Within DFT-PBEsol, delafossite PtCoO₂ (remark: doubtful) is found to have a density of electronic states g(E) within roughly 0.2 eV on either side of the Fermi level of 0.161 states/eV per atom. the W-Nb compound WNb (Pm3̄m, #221) was studied in AM05, where its density of electronic states g(E) within roughly 0.2 eV on either side of the Fermi level equals 0.584 states/eV per atom. YAg₂B₂C (I4/mmm, #139) was studied in DFT (LDA), where its density of electronic states g(E) within roughly 0.2 eV on either side of the Fermi level equals 0.245 states/eV per atom. C15 LaPt₂ (Fd3̄m, #227) was studied in WC, where its density of electronic states g(E) within roughly 0.2 eV on either side of the Fermi level equals 0.402 states/eV per atom.